- (1 0 1)-oriented tetragonal Ti3Mn2In surface [#123], terminated by a half layer of TiIn, with Ti beneath: r²SCAN Ti surface-atom displacement along the outward normal, referenced to the slab center -0.36 Å, In surface-atom displacement along the outward normal, referenced to the slab center -0.47 Å